K4NaAg3O4 (I-42m) by r²SCAN → mass per unit volume 4.642 g/cc, average nearest-neighbor distance 2.541 Å, cell length a 5.510 Å, c-axis lattice parameter 13.36 Å, average distance from Na to its 4 nearest neighbors 2.417 Å, average distance from Ag to its 4 nearest neighbors 2.492 Å
RuPoBr6 (R3) by r2SCAN+rVV10 → mass per unit volume 5.40 g/cc, decomposition energy (negative if stable) 35 meV/atom, cohesive energy per atom 2.68 eV per atom